{"compound": "C28H40NiO2P2", "space_group": "P-1", "method": "r2SCAN+rVV10", "computed VBM–CBM gap [eV]": 2.33}
{"compound": "Sr2AgGa5", "space_group": "Cmcm", "method": "DFT-r2SCAN", "computed VBM–CBM gap [eV]": 0.00}
{"compound": "MnO", "space_group": "Cmc2_1", "system": "-3% biaxial strain parallel to (001), zero out-of-plane strain", "experimental value": "unstrained MnO (Fm-3m): band gap = 3.7 eV", "method": "PBEsol+DMFT", "computed VBM–CBM gap [eV]": 2.10}
{"compound": "scheelite-type RbOsO4", "method": "DFT-HSE06", "computed VBM–CBM gap [eV]": 1.80}
{"compound": "K2ZnSnF6", "space_group": "R-3", "method": "DFT-HSE06", "computed VBM–CBM gap [eV]": 4.37}
{"compound": "kotoite-type Ni3(BO3)2", "method": "PBE+D3", "remark": "D3 may have made this false", "computed VBM–CBM gap [eV]": 1.09}
{"compound": "Sr2Cu2Cl7", "space_group": "C2/m", "method": "DFT-HSE06", "computed VBM–CBM gap [eV]": 1.13}
{"compound": "MgMoNi2C", "space_group": "P4/mmm", "system": "on the lattice of MgFeNi2C", "method": "MVS", "computed VBM–CBM gap [eV]": 0.00}
{"compound": "HfIr", "space_group": "P4/mmm", "method": "DFT-HSE06", "computed VBM–CBM gap [eV]": 0.00}
{"compound": "BaIn2Sb4", "space_group": "Pnma", "experimental value": "band gap = 0.1 eV (approximate)", "method": "DFT-HSE06", "computed VBM–CBM gap [eV]": 0.56}
{"compound": "Ni4Au2Ag3", "space_group": "C2/m", "method": "DFT-HSE06", "computed VBM–CBM gap [eV]": 0.00}
{"compound": "BeCoS2", "space_group": "R3m", "method": "DFT-HSE06", "computed VBM–CBM gap [eV]": 2.40}
{"compound": "BaFeRhO6", "space_group": "P312", "system": "at 3 GPa", "method": "DFT-HSE06", "remark": "doubtful", "computed VBM–CBM gap [eV]": 1.63}
{"compound": "NaNpO3", "space_group": "Cc", "method": "DFT-HSE06", "computed VBM–CBM gap [eV]": 2.87}
{"compound": "In(TeO3)F", "space_group": "P21/c", "method": "DFT-HSE06", "computed VBM–CBM gap [eV]": 4.86}
{"compound": "Mo3PtS7Te", "space_group": "Pm", "system": "[100] axis strained uniaxially by +2.4%", "method": "DFT (LDA)", "computed VBM–CBM gap [eV]": 0.00}